Calculations on Si on Hf's site next to interstitial O in monoclinic HfO2 [P21/c] with hybrid DFT (HSE06) (remark: some electrons of Si_Hf–O_i(-4) may be the host's own; Si_Hf–O_i(-4) may not be converged; some electrons of Si_Hf(-2) may be the host's own) yield a binding energy (positive if they attract) (Si_Hf(-2) + O_i(-2) → Si_Hf–O_i(-4)) of -0.04 eV.
Calculations on substitutional hafnium on the aluminum site complexed with substitutional zinc on the aluminum site in alpha-Al₂O₃ [R3̄c] with hybrid DFT (HSE06) yield a binding energy (positive if they attract) (Hf_Al(+1) + Zn_Al(+1) → Hf_Al–Zn_Al(+2)) of -0.21 eV, a binding energy (positive if they attract) (Hf_Al(+1) + Zn_Al(0) → Hf_Al–Zn_Al(+1)) of 0.14 eV, a binding energy (positive if they attract) (Hf_Al(+1) + Zn_Al(-1) → Hf_Al–Zn_Al(0)) of 0.77 eV and a binding energy (positive if they attract) (Hf_Al(0) + Zn_Al(-1) → Hf_Al–Zn_Al(-1)) of 0.21 eV.
Calculations on substitutional calcium on the gallium site complexed with substitutional titanium on the gallium site in monoclinic Ga₂O₃ with DFT (r2SCAN) yield a binding energy (positive if they attract) (Ca_Ga(0) + Ti_Ga(+1) → Ca_Ga–Ti_Ga(+1)) of 0.41 eV and a binding energy (positive if they attract) (Ca_Ga(-1) + Ti_Ga(+1) → Ca_Ga–Ti_Ga(0)) of 0.70 eV.
With DFT (r2SCAN), we obtain for substitutional fluorine on the oxygen site complexed with substitutional magnesium on the zirconium site in monoclinic ZrO₂ (remark: the host may rearrange around F_O–Mg_Zr(+1)) a binding energy (positive if they attract) (F_O(+1) + Mg_Zr(0) → F_O–Mg_Zr(+1)) of 0.47 eV.